With r2SCAN+rVV10 and r2SCAN, we obtain for TlCl in Cmcm a position of the strongest infrared absorption band of 79 cm⁻¹, an IR intensity of the most intense mode of 145 km/mol, a total integrated IR intensity of 377 km/mol and an ω$_{LO}$,max of 179 cm⁻¹. Experimentally, TlCl (Pm-3m) has a zone-centre LO phonon of 158 cm⁻¹ (infrared reflectivity oscillator fit). With r2SCAN and HSE06, we obtain for BaIrTeO6 in P312 a position of the strongest infrared absorption band of 464 cm⁻¹, an IR intensity of the most intense mode of 2914 km/mol, a total integrated IR intensity of 4909 km/mol and an ω$_{LO}$,max of 684 cm⁻¹. Calculations on MgZnS$_{2}$ in Pmc2$_{1}$, no. 26 with r²SCAN yield a position of the strongest infrared absorption band of 349 cm⁻¹, an IR intensity of the most intense mode of 233 km/mol, a total integrated IR intensity of 1330 km/mol and an ω$_{LO}$,max of 413 cm⁻¹. Calculations on K$_{2}$CdP$_{2}$O$_{7}$ in C2/c, no. 15 with r²SCAN yield a position of the strongest infrared absorption band of 1087 cm⁻¹, an IR intensity of the most intense mode of 1482 km/mol, a total integrated IR intensity of 6769 km/mol and an ω$_{LO}$,max of 1228 cm⁻¹. With r2SCAN+U and HSE06, we obtain for BaV2O5 in Pmmn a position of the strongest infrared absorption band of 556 cm⁻¹, an IR intensity of the most intense mode of 2043 km/mol, a total integrated IR intensity of 6483 km/mol and an ω$_{LO}$,max of 1006 cm⁻¹. With r²SCAN, we obtain for BaY2F8 in C2/m a position of the strongest infrared absorption band of 274 cm⁻¹, an IR intensity of the most intense mode of 789 km/mol, a total integrated IR intensity of 3166 km/mol and an ω$_{LO}$,max of 504 cm⁻¹. With r2SCAN+U and HSE06, we obtain for ZnNi2AsO6 in P1 a position of the strongest infrared absorption band of 576 cm⁻¹, an IR intensity of the most intense mode of 944 km/mol, a total integrated IR intensity of 6102 km/mol and an ω$_{LO}$,max of 722 cm⁻¹. Calculations on ZnTeF$_{6}$ in R$\bar{3}$, no. 148 with r²SCAN yield a position of the strongest infrared absorption band of 297 cm⁻¹, an IR intensity of the most intense mode of 1781 km/mol, a total integrated IR intensity of 3589 km/mol and an ω$_{LO}$,max of 533 cm⁻¹.